compound & space group & case & functional & Sommerfeld coefficient [mJ/(mol K²)] \\
\hline
CoAuCuSn3 & P-3m1 & - & PBEsol+DMFT & 7.896 \\
β-dichromium nitride (10$\bar{1}$0) surface (Cr2N) & - & slab thickness = 8.2 Å & PBEsol+DMFT & 8.841 \\
trigonal ordered Zr$_{0.2}$Ti$_{0.8}$Se$_{2}$ & #164 & - & PBEsol+DMFT & 1.437 \\
orthorhombic Ge3 Ni5 Pd1 & #38 & - & PBEsol+DMFT & 7.155 \\
tetragonal Al3 Ni2 Ta1 & #123 & - & PBEsol+DMFT & 5.232 \\
tetragonal Al5 Co1 Ta1 & #123 & lattice parameters set to HfCoAl$_{5}$ values & PBEsol+DMFT & 9.975 \\
tetragonal C3 N1 Ti4 V4 & #107 & - & PBEsol+DMFT & 24.34 \\
tetragonal Ge4 Ni2 Ti1 Zr1 & #99 & - & PBEsol+DMFT & 13.312 \\